With DFT-PBEsol, we obtain for HfZr4N5 (Immm, #71) a conventional cell volume of 234.1 Å³ and a number of formula units Z of 2.
With BEEF-vdW, we obtain for Hf3SiC (Pm-3m, #221) a conventional cell volume of 86.04 Å³ and a number of atoms in the cell of 5.
With r²SCAN+D4, we obtain for Ga13Sb10H3Te3 (Cm, #8) a conventional cell volume of 1582 Å³ and a number of atoms in the cell of 58.
With PET-OMAD-S (machine-learned potential), we obtain for BaPdCuGa (R3m, #160) a conventional cell volume (hexagonal axes) of 271.9 Å³ and a number of formula units Z of 3.
With HSEsol, we obtain for VIr7 (Fm-3m, #225) a conventional cell volume of 433.9 Å³ and a number of atoms in the cell of 32.
With DFT (r2SCAN), we obtain for Zr2Al3 (Fdd2, #43) a conventional cell volume of 743.6 Å³ and a number of atoms in the cell of 40.
With PET-OMat-S+D3(BJ) (machine-learned potential), we obtain for Li8SO3 (Pm-3m, #221) a conventional cell volume (Z = 1) of 111.8 Å³.
Calculations on KNO2 (Cm, #8) with DFT-PBEsol yield a conventional cell volume (8 atoms) of 146.3 Å³.